At the PBEsol, with HSE06's band energies level, CuCdZnAlTe4 in I-4 (carriers: electrons) shows a relative contribution of acoustic phonons to the resistivity for conduction electrons, to the nearest 5 per cent of 5 % and a HSE06 electron DOS effective mass of 0.13 m0. According to PBEsol, with HSE06's band energies, gamma-copper(I) iodide in F-43m has a relative contribution of acoustic phonons to the resistivity for conduction electrons, to the nearest 5 per cent of 0.00 %, a τ<sub>m</sub> (electrons) of 62 fs, an electron mobility μ<sub>e</sub> along the most favorable axis, from full electron–phonon matrix elements of 520 cm2/V·s, an n-type Seebeck coefficient magnitude predicted by that model for 10¹⁸ carriers/cm³ of 270 uV/K, a HSE06 electron DOS effective mass of 0.20 m0 and a percentage of hole resistivity due to acoustic phonon scattering (rounded to the nearest 5%) of 5 %.